1. ZnAl2O4 spinel [Fd-3m]: GGA-PBEsol unit cell volume 531.0 Å³, number of atoms in the cell 56